Simulation summary

compound, space group, system, functional, remark, result
AsGaNi14, P4/mmm, -, r²SCAN, -, magnitude of C_Q(As) 7.13 MHz; highest As NQR frequency 3.57 MHz
AgPt5, P4/mmm, -, GGA-PBEsol, -, DOS within ~0.2 eV of E_F 1.423 states/eV per atom
Li2O11Ta4, R-3c, -, r²SCAN, -, phonon free energy F_ph(50 K) 69 meV per atom; phonon free energy F_ph(100 K) 67 meV per atom; phonon free energy F_ph(200 K) 58 meV per atom; phonon free energy F_ph(298 K) 42 meV per atom; phonon free energy F_ph(600 K) -44 meV per atom; phonon free energy F_ph(1000 K) -212 meV per atom
MgNiO2, P4/mmm, at a temperature of 600 K, r2SCAN+U, -, 50% thermal conductivity accumulation frequency 96 cm⁻¹; 90% thermal conductivity accumulation frequency 333 cm⁻¹
TaOIBrCl, C2/m, -, r2SCAN+rVV10, -, magnitude of C_Q(Cl) 14.9 MHz; highest Cl NQR frequency 8.18 MHz
Ba4S3Se, Cmmm, "K_Ba defect, 4g (0.24, 0, 0)", r2SCAN+rVV10 with HSE06 band edges, further charges may be stable, number of unpaired electrons per defect of charge 0 1; number of unpaired electrons per defect of charge -1 0.00
O6PbSnSr2, P21/c, -, r²SCAN, -, ΔE_hull 8 meV per atom; atomisation energy per atom 4.87 eV/atom; mass density 7.08 g/cc; formation enthalpy with spin-orbit coupling -2.172 eV/atom
Br6CdZr, P-31c, -, r2SCAN+rVV10, -, formation energy -1.38 eV/atom